Computed values

1. Ni2CuO4 in Fd-3m, #227: r2SCAN+U principal component of the electric field gradient at the copper site 0.00 ×10²¹ V/m², principal component of the electric field gradient at the nickel site 0.02 ×10²¹ V/m², principal component of the electric field gradient at the oxygen site 1.90 ×10²¹ V/m², electric field gradient asymmetry η at the oxygen nucleus 0.00, abs(CQ) for O 1.18 MHz, O NQR frequency ν_NQR (highest line) 0.353 MHz
2. Sn2CuPd4Sr in R-3m, #166: DFT (r2SCAN) principal component of the electric field gradient at the strontium site -2.97 ×10²¹ V/m², electric field gradient asymmetry η at the strontium nucleus 0.00, abs(CQ) for Sr 21.9 MHz, Sr NQR frequency ν_NQR (highest line) 3.65 MHz, principal component of the electric field gradient at the copper site -1.36 ×10²¹ V/m², electric field gradient asymmetry η at the copper nucleus 0.00
3. Mg6ZnGa in Amm2: DFT (r2SCAN) principal component of the electric field gradient at the zinc site 1.79 ×10²¹ V/m², electric field gradient asymmetry η at the zinc nucleus 0.31, abs(CQ) for Zn 5.29 MHz, Zn NQR frequency ν_NQR (highest line) 1.56 MHz, principal component of the electric field gradient at the gallium site 3.31 ×10²¹ V/m², electric field gradient asymmetry η at the gallium nucleus 0.07
4. Y2Zn3Sn in Pmm2: DFT (r2SCAN) principal component of the electric field gradient at the tin site 9.84 ×10²¹ V/m², electric field gradient asymmetry η at the tin nucleus 0.04